Crystal, Symmetry, Theory, Remark, Result
BaSrNdSbO6, "F-43m, #216", r²SCAN, -, unit cell volume (40 atoms) 625.2 Å³
Na2LaAg(BO3)2, "P21/c, #14", HSE06, -, unit cell volume 626.4 Å³; number of formula units Z 4
Ni3CuAl4, "Im-3m, #229", r²SCAN, -, unit cell volume (16 atoms) 191.7 Å³
MoCoIr2, "Cmcm, #63", r²SCAN, -, cell volume V 217.9 Å³; number of atoms in the cell 16; volume per atom 13.62 Å³
ZnMn2O4, I41/amd, RPBE, -, conventional cell volume 323.4 Å³; number of atoms in the cell 28; volume per atom 11.55 Å³
OsSi, Pm-3m, LDA, -, unit cell volume 24.84 Å³; number of atoms in the cell 2
SrYAgSSe2, Cmcm, PBEsol, -, volume of the unit cell (Z = 4) 564.3 Å³
Ni12O13, "R-3, #148", r²SCAN, -, unit-cell volume (hexagonal axes) 687.8 Å³; number of formula units Z 3
Ta3Se4S2, "P3m1, #156", r²SCAN+rVV10, -, volume of the conventional unit cell 198.3 Å³; number of atoms in the cell 9
Ni6SbSe2, I4mm, r²SCAN, -, unit cell volume (18 atoms) 250.4 Å³
Zr4AuC2As, "P-6m2, #187", r²SCAN, -, unit cell volume 134.1 Å³; number of atoms in the cell 8
BaSr2La3N3O3, "Cm, #8", PBEsol, doubtful: it relaxed to a cell whose proportions differ from the given one's by over 8%, conventional cell volume (24 atoms) 438.1 Å³
MgZn3S2Se2, "P3m1, #156", PET-OMAD-S (machine-learned potential), -, volume of the conventional unit cell 173.0 Å³; number of formula units Z 1
TiCu, "R-3m, #166", EAM (force field), doubtful: it relaxed to a cell whose proportions differ from the given one's by over 8%, "volume of the unit cell (hexagonal axes, Z = 3) 90.15 Å³"
Pd7PbP2, "I4/mmm, #139", r²SCAN, -, cell volume V (20 atoms) 318.8 Å³; volume per atom 15.94 Å³
Mg3Sb2S, "P-6m2, #187", rev-vdW-DF2, -, unit cell volume (6 atoms) 172.9 Å³; volume per atom 28.81 Å³
KAg(CO3)F, "Pmc21, #26", r²SCAN, -, unit cell volume (Z = 2) 203.8 Å³; volume per atom 14.56 Å³
Mo2BC, "Cmcm, #63", r²SCAN, -, volume of the conventional unit cell 165.3 Å³; number of formula units Z 4
Zr2AgAl, Cmmm, SG4, -, unit cell volume (8 atoms) 151.0 Å³
GaAl4P3As2, Imm2, CHGNet 0.3.0 (machine-learned potential), -, unit cell volume 435.9 Å³; number of formula units Z 2
Y4AuInO, "Cmcm, #63", r²SCAN, -, unit cell volume (Z = 4) 670.0 Å³; volume per atom 23.93 Å³
Zr4V2C3, "P31m, #157", HSE06, -, unit cell volume 133.0 Å³; number of formula units Z 1; volume per atom 14.77 Å³
In2AlAs3, "I-4m2, #119", PBEsol, -, unit-cell volume 314.5 Å³; number of formula units Z 2; volume per atom 26.21 Å³
Ag4SO5, I4/m, PET-OMAD-S (machine-learned potential), -, conventional cell volume 232.7 Å³; number of atoms in the cell 20